DFT results

We ran PBE on B1 NbC and found that its unit cell volume is 90.99 Å³, its number of formula units Z is 4 and its volume per atom is 11.37 Å³.
We ran r²SCAN+D3(BJ) on Ga2 In1 Se2 Te1 (Cm) and found that its unit cell volume (Z = 4) is 677.2 Å³.